| crystal | symmetry | theory | conventional cell volume [Å³] | number of formula units Z |
|---|---|---|---|---|
| MnCr5 | Cmmm | DFT-PBEsol | 132.5 | 2 |
| CuAl3 | Pm-3n | PET-OMAD-S (machine-learned potential) | 120.2 | 2 |